We ran r2SCAN+U on VWO4 in Cmmm and found that its unit cell volume is 131.0 Å³, its number of atoms in the cell is 12 and its volume per atom is 10.92 Å³.
We ran DFT (PBEsol) on D022 Al3Ti and found that its cell volume V (Z = 2) is 124.8 Å³.